DFT results

Task: estimate the HSE06 result for antisite Ba on the Au sublattice in BaAu2O4 (#88).
Answer: acceptor ionization energy (−/0) 1.00 eV and transition level ε(−/0) measured down from the CBM 2.10 eV

Task: estimate the r2SCAN with HSE06 band edges result for O incorporated on the P sublattice in B3 aluminum phosphide.
Answer: acceptor ionization energy (−/0) 2.14 eV and transition level ε(−/0) measured down from the CBM 0.15 eV

Q: What does r²SCAN give for Sb incorporated on the Al site in amorphous Al28.57Mg14.29O57.14 (at.%) (averaged over sites) (remark: the same calculation in HSE06 failed its lab check; a learned potential made the glass)?
A: The transition level ε(+/2+) measured from the VBM is 1.75 eV, the transition level ε(0/+) measured from the VBM is 1.09 eV, the acceptor ionization energy (−/0) is 4.00 eV and the transition level ε(0/2+) measured from the VBM is 1.42 eV.

Task: estimate the HSE06 result for Sn on Ca's site in CaSnF6 (Fm-3m) (remark: further charges may be stable).
Answer: transition level ε(0/2+) measured from the VBM 4.29 eV and transition level ε(0/2+) measured down from the CBM 3.81 eV

Q: What does HSE06 give for the H interstitial paired with a missing In atom in IGZO (#10) (ordered alloy structure) (remark: v_In–H_i(+2) can rearrange into a lower defect; the host may rearrange around v_In–H_i(+2); the host may rearrange around v_In–H_i(+1))?
A: The transition level ε(+/2+) measured from the VBM is 0.15 eV and the transition level ε(+/2+) measured down from the CBM is 2.83 eV.

Q: What does HSE06 give for interstitial Cu in amorphous Nb2O5 (mean over sites) (remark: this method failed its lab check; a learned potential made the glass; the carrier often lies away from the defect)?
A: The transition level ε(0/+) measured from the VBM is 3.89 eV, the donor ionization energy (0/+) is 0.42 eV, the acceptor ionization energy (−/0) is 3.94 eV, the transition level ε(−/0) measured down from the CBM is 0.37 eV, the transition level ε(−/+) measured from the VBM is 3.92 eV and the transition level ε(−/+) measured down from the CBM is 0.39 eV.

Task: estimate the r2SCAN with HSE06 band edges result for the H interstitial in cesium tetrafluoroborate (#62).
Answer: transition level ε(−/+) measured from the VBM 6.34 eV and transition level ε(−/+) measured down from the CBM 3.69 eV

Task: estimate the HSE06 result for Ni on Cu's site in Cu2CdSiS4 (Pmn21).
Answer: transition level ε(0/+) measured from the VBM 0.51 eV and donor ionization energy (0/+) 1.82 eV

Q: What does r²SCAN give for S incorporated on the N sublattice in wurtzite aluminum nitride (#186)?
A: The transition level ε(0/+) measured from the VBM is 4.65 eV.

Q: What does HSE06 give for As on S's site in IrS2 (Pnma) (site 4c at 0.26 0.25 0.68)?
A: The acceptor ionization energy (−/0) is 0.05 eV and the transition level ε(−/0) measured down from the CBM is 1.08 eV.

Q: What does HSE06 give for Se on In's site in In2Se2S (C2/m) (site 4i at 0.12 0 0.44) (remark: The perfect crystal gains by a distortion that a defect or a carrier set off in another calculation, so it is probably unstable at 0 K, and these numbers are for the undistorted form)?
A: The transition level ε(0/+) measured from the VBM is 1.10 eV, the donor ionization energy (0/+) is 0.89 eV, the acceptor ionization energy (−/0) is 1.17 eV and the transition level ε(−/0) measured down from the CBM is 0.82 eV.

Q: What does HSE06 give for the S self-interstitial in Be2SeS (#122) (remark: further charges may be stable)?
A: The transition level ε(0/2+) measured from the VBM is 0.43 eV, the transition level ε(0/2+) measured down from the CBM is 3.27 eV, the transition level ε(2−/0) measured from the VBM is 3.41 eV and the transition level ε(2−/0) measured down from the CBM is 0.29 eV.

Task: estimate the HSE06 result for the O self-interstitial in KErO2 (#166) (remark: further charges may be stable; 4f levels left out).
Answer: transition level ε(0/+) measured from the VBM 0.71 eV, donor ionization energy (0/+) 4.93 eV, transition level ε(2−/0) measured from the VBM 3.48 eV and transition level ε(2−/0) measured down from the CBM 2.16 eV

Q: What does HSE06 give for C on As's site in Ti2Rh2SbAs (Pm) (site 1a at 0.25 0 0.24)?
A: The transition level ε(0/+) measured from the VBM is 0.17 eV, the donor ionization energy (0/+) is 1.32 eV, the acceptor ionization energy (−/0) is 0.23 eV and the transition level ε(−/0) measured down from the CBM is 1.26 eV.

Q: What does r2SCAN+rVV10 with HSE06 band edges give for Zr on Sc's site in BaAgScSe3 (P21/m)?
A: The transition level ε(0/+) measured from the VBM is 1.22 eV and the donor ionization energy (0/+) is 0.20 eV.

Task: estimate the r2SCAN+rVV10 with HSE06 band edges result for F incorporated on the Se sublattice in příbramite (copper antimony diselenide) (Wyck. 4c, x/a = 0.38, y/b = 0.25, z/c = 0.6).
Answer: transition level ε(−/+) measured from the VBM 0.78 eV and transition level ε(−/+) measured down from the CBM 0.43 eV

Task: estimate the DD-RSH-CAM result for Cl incorporated on the S sublattice in changchengite (BiIrS) (remark: further charges may be stable).
Answer: transition level ε(0/+) measured from the VBM 1.19 eV and donor ionization energy (0/+) 0.01 eV

Task: estimate the r2SCAN with HSE06 band edges result for a missing H atom in heidornite (Na2Ca3B5O8(SO4)2(OH)2Cl).
Answer: transition level ε(0/+) measured from the VBM 2.09 eV, donor ionization energy (0/+) 5.41 eV, acceptor ionization energy (−/0) 2.56 eV and transition level ε(−/0) measured down from the CBM 4.95 eV

Q: What does r2SCAN with HSE06 band edges give for Al incorporated on the Be sublattice in LiBeN (#14)?
A: The transition level ε(0/+) measured from the VBM is 2.93 eV, the donor ionization energy (0/+) is 0.97 eV, the acceptor ionization energy (−/0) is 3.43 eV and the transition level ε(−/0) measured down from the CBM is 0.47 eV.

Task: estimate the HSE06 result for a missing Ga atom paired with P incorporated on the N sublattice in hexagonal gallium nitride (remark: P_N–v_Ga(0) can rearrange into a lower defect; P_N–v_Ga can rearrange into a lower defect).
Answer: acceptor ionization energy (−/0) 1.23 eV and transition level ε(−/0) measured down from the CBM 1.97 eV

Task: estimate the r2SCAN with HSE06 band edges result for Si on N's site in In2(CN2)3 (R-3c) (remark: further charges may be stable).
Answer: transition level ε(+/3+) measured from the VBM 2.02 eV, transition level ε(+/3+) measured down from the CBM 1.35 eV, transition level ε(−/+) measured from the VBM 2.13 eV and transition level ε(−/+) measured down from the CBM 1.23 eV

Q: What does HSE06 give for W on Ta's site in Bi4Ta2O11 (P-1) (site 2i at 0.41 0.2 0.69)?
A: The transition level ε(0/+) measured from the VBM is 2.96 eV, the donor ionization energy (0/+) is 1.10 eV, the acceptor ionization energy (−/0) is 3.33 eV and the transition level ε(−/0) measured down from the CBM is 0.73 eV.

Q: What does r2SCAN with HSE06 band edges give for the H interstitial in Rb2Cu2TiS4 (#132) (remark: further charges may be stable)?
A: The transition level ε(−/+) measured from the VBM is 1.73 eV and the transition level ε(−/+) measured down from the CBM is 0.90 eV.

Q: What does HSE06 give for a missing In atom paired with Zn incorporated on the In sublattice in bixbyite indium oxide (remark: the host may rearrange around Zn_In–v_In(+1); the host may rearrange around Zn_In–v_In(0))?
A: The transition level ε(0/+) measured from the VBM is 0.76 eV and the donor ionization energy (0/+) is 1.84 eV.